Computed values

DFT-r2SCAN predicts that As$_{6}$Ca$_{5}$Ga$_{2}$ (space group Pbam) has a centre of gravity of the occupied As 4p states with respect to the top of the valence band of -2.40 eV. DFT-r2SCAN gives fcc rubidium a ratio of absorption cross-section to particle volume for a small sphere suspended in water at wavelengths of 400 to 700 nm of 33 μm²/μm³ and a ratio of absorption cross-section to particle volume for a small sphere suspended in water at wavelengths of 700 to 1350 nm of 72 μm²/μm³. r²SCAN+rVV10 shifted to the HSE06 gap predicts that Br$_{8}$Li$_{3}$MgTl$_{3}$ (space group R$\bar{3}$m) has a n$_{∞}$ of 2.01, an ε$_{inf}$ of 4.03, a RI at 589 nm of 2.08, a birefringence in the long-wavelength limit of 0.126, a 589 nm birefringence of 0.148 and an Abbe value of 19. DFT-PBEsol gives HfN$_{6}$Ta$_{2}$Ti$_{3}$ (space group P$\bar{6}$m2) a resistivity ρ at 300 K of 45.7 μΩ cm. DFT-r2SCAN predicts that B$_{2}$BaCaPt$_{8}$ (space group P6/mmm) has an unscreened free-carrier plasma energy ħω_p of 3.81 eV, a lowest principal unscreened plasma frequency of 2.99 eV, a lowest plasmon energy of 15.94 eV, a quasi-static Q$_{LSPR}$ (−ε$_{1}$/ε$_{2}$) at 633 nm of 0.08, a solar absorptance at zero transmittance of 42 % and a T$_{lum}$ (film thickness 10 nm) of 24 %. r²SCAN+rVV10 predicts that CFNSSn (space group Pnma) has a Pugh's ratio B/G of 2.14, a longitudinal wave velocity of 2.94 km/s, a S-wave velocity V$_{S}$ of 1.58 km/s, a v$_{m}$ of 1.76 km/s, a Debye temp. of 195 K and a κ$_{min}$ of 0.47 W/m·K. rVV10 predicts that a two-dimensional (2D) nanosheet of FeNiSe$_{4}$ (space group C2/m) (layer count 2) has a cleavage energy E$_{cl}$ of 0.64 J m⁻². r²SCAN with HSE06 band edges predicts that Na incorporated on the Ca sublattice (NaCa) in calcium fluoride (space group Fm$\bar{3}$m) (remark: further charges may be stable) has a number of unpaired spins in charge state 0 of 1 and a number of unpaired spins in charge state -1 of 0.00. HSE06 + SOC gives AuITe$_{2}$ (space group Pmma) an undoped electrical conductivity over relaxation time along the c axis at room temperature of 10 ×10¹⁸ per Ω m s, an undoped electrical conductivity over relaxation time along the c axis at 600 K of 13 ×10¹⁸ per Ω m s and an undoped electrical conductivity over relaxation time along the c axis at 900 K of 16 ×10¹⁸ per Ω m s. DFT-r2SCAN predicts that C$_{3}$Hf$_{2}$W$_{2}$ (space group C2/m) has a Hf 5d electron count per atom (filled states) of 2.9, a W 5d electron count per atom (filled states) of 4.8, a tungsten 5d band centre (filled states only, Fermi level at zero) of -3.79 eV, a C 2p electron count per atom (filled states) of 3.3 and a carbon 2p band centre (filled states only, Fermi level at zero) of -4.72 eV. r²SCAN-L predicts that Hf$_{2}$RhZr (space group P4/mmm) (remark: doubtful) has a mean Fermi speed of 2.995 10⁵ m/s. r²SCAN+U predicts that Be$_{2}$O$_{8}$P$_{2}$V (space group P$\bar{3}$c1) has a cell volume per atom of 10.2 Å^3/atom. PET-OMat-S (machine-learned potential) gives CuMn$_{3}$Ni$_{7}$Pt (space group Pmmm) a cell volume per atom of 11.8 Å^3/atom. DFT-r2SCAN predicts that CrPt$_{12}$V$_{3}$ (space group P4/mmm) has a bandgap calculated with spin–orbit coupling (SOC) of 0.00 eV. r²SCAN+rVV10 gives AlGaSe$_{3}$TeZn (space group P1) (temperature: 300 K) a lattice thermal conductivity along the a axis within a single 100 nm grain of 3.6 W/m·K, a lattice contribution to the thermal conductivity along b within one grain of size 100 nm of 3.6 W/m·K and a lattice thermal conductivity along the c axis within a single 100 nm grain of 4.4 W/m·K. DFT-PBEsol gives Al5N2As2Sb (space group R3m) a lowest Γ-point phonon frequency excluding acoustic modes (imaginary reported as negative) of 39.24 cm^-1. r²SCAN with HSE06 band edges gives interstitial H in Al8SbAs7 (space group F-43m) a (+1/-1) charge transition level above the VBM of 0.67 eV and a (+1/-1) charge transition level below the CBM of 0.98 eV. DFT-r2SCAN predicts that Hg3AsS4Cl (space group P63mc) has a hole effective mass in the ab plane of 8.0 m0 and a hole effective mass along c of 0.78 m0. r²SCAN with HSE06 band edges gives N incorporated on the O sublattice (NO) in CaGeO$_{5}$Si (space group C2/c) (8f site at (0.19, 0.43, 0.91), most favorable growth conditions for the defect) (remark: further charges may be stable) a defect formation energy at the valence band maximum (q = +2) of 0.82 eV, a defect formation energy at the valence band maximum (q = 0) of 3.38 eV and a defect formation energy at the valence band maximum (q = -1) of 5.76 eV. r²SCAN+DMFT at 600 K with a fixed double counting predicts that Fe$_{2}$Ge (space group P$\bar{3}$m1) (double counting: fixed, bands: r2scan, kelvin: 600) has a magnetic-ion share of the DMFT DOS at the gap edge where that share is smaller (0 if gapless or if a wide band sets the gap) of 0.00 % and an average long-lived magnetic moment of the Fe atoms from DMFT of 1.11 μB. r²SCAN+rVV10 predicts that Y8SnBi3Te4 (space group R-3m) has a tellurium 5p band centre (filled states only, Fermi level at zero) of -4.43 eV. HSE06+D3(BJ) gives PSbSe$_{2}$Te (space group Cm) a computed energy band gap of 0.36 eV. r²SCAN + SOC gives mobile holes (h⁺) in protactinium pentachloride (space group C2/c) a thermoelectric power at room temperature and a carrier density of 1e+18 cm⁻³ of 629 μV/K, a thermoelectric power at room temperature and a carrier density of 1e+19 cm⁻³ of 431 μV/K and a thermoelectric power at room temperature and a carrier density of 1e+20 cm⁻³ of 241 μV/K. DFT-r2SCAN gives hauerite (manganese disulfide) a Pugh's ratio B/G of 1.68, a longitudinal wave velocity of 5.76 km/s, a S-wave velocity V$_{S}$ of 3.32 km/s, a v$_{m}$ of 3.68 km/s, a Debye temp. of 415 K and a κ$_{min}$ of 0.99 W/m·K. r²SCAN+rVV10 predicts that 121Sb Mössbauer spectroscopy of Br$_{6}$Cs$_{3}$Sb (space group P4$_{2}$/m) has a δ(Sb) relative to InSb of -9.83 mm/s, an electric quadrupole interaction parameter eQV_zz for antimony of 0.98 mm/s, an antimony electric field gradient (V$_{zz}$) of -2.23 ×10²¹ V/m² and an antimony electric field gradient (EFG) asymmetry parameter of 0.06. DFT-r2SCAN predicts that B$_{2}$InMgO$_{6}$ (space group R$\bar{3}$) has a nearest-neighbour bond length d(B–O) of 1.37 Å, a nearest-neighbour bond length d(Mg–O) of 2.10 Å and a nearest-neighbour bond length d(In–O) of 2.17 Å. r²SCAN+rVV10 predicts that monoclinic calcium mercury iodide CaHgI4 (space group P2/m) has a depth of the monolayer conduction band minimum below the vacuum level of 4.99 eV, a single-layer thickness (outermost atoms, center to center) of 3.62 Å, an interlayer spacing in the crystal of 6.95 Å and a shortest distance between atoms in adjacent layers of 4.22 Å. r²SCAN+rVV10 predicts that Cl$_{5}$Cs$_{3}$I$_{2}$Sr$_{2}$ (space group I4/mmm) has an E$_{f}$ of -2.44 eV per atom. DFT-HSE06 gives AgAl4Se7 (space group Pmn21) a computed energy band gap of 0.36 eV. DFT-HSE06 gives Cl on O's site in BaMgTe2O7 (space group Ama2) (site 8c at 0.01 0.34 0.81) a (+1/-1) charge transition level above the VBM of 2.59 eV and a (+1/-1) charge transition level below the CBM of 1.23 eV. TPSS gives ordered Sn$_{0.5}$Si$_{0.25}$Ge$_{0.25}$ (space group Imm2) (remark: doubtful: it includes the strain energy of another functional's geometry) an E$_{f}$ of 0.10 eV per atom. DFT-r2SCAN predicts that Al$_{2}$CoFe$_{2}$Hf$_{2}$Ir (space group P$\bar{4}$m2) has a nearest-neighbour bond length d(Hf–Co) of 2.59 Å, a nearest-neighbour bond length d(Hf–Fe) of 2.59 Å, a nearest-neighbour bond length d(Fe–Al) of 2.62 Å and a nearest-neighbour bond length d(Ir–Al) of 2.63 Å.